We ran r²SCAN+SOC on ZrCuIn (P63mc) and found that its volume of the unit cell (6 atoms) is 114.0 Å³ and its volume per atom is 18.99 Å³.

We ran MACE-MPA-0+D3(BJ) (machine-learned potential) on trigonal InGaPSb (P3m1) and found that its volume of the unit cell (4 atoms) is 108.9 Å³.

When rhombohedral PbTiO$_{3}$ (R$\bar{3}$c) is calculated with PBEsol, the volume of the unit cell (hexagonal axes, Z = 6) is 362.0 Å³ and the volume per atom is 12.07 Å³.

We ran r²SCAN-L on rhombohedral ordered MgSe$_{0.8}$Te$_{0.2}$ (R3m) and found that its volume of the unit cell (hexagonal axes, 30 atoms) is 818.1 Å³.